Computed values

| compound | space group | case | theory | result |
|---|---|---|---|---|
| ordered In₀.₇₅Ga₀.₂₅S | Cm | (100)-plane biaxial strain: -2% | r2SCAN+D3(BJ) | longest distance from In to its first shell of neighbours 2.762 Å; strain normal to the (100) plane 1.297 % |
| Hf₃TiIn | Imm2 | +2% axial strain in the [100] direction | r²SCAN | longest distance from In to its first shell of neighbours 3.322 Å; mean transverse strain -0.843 % |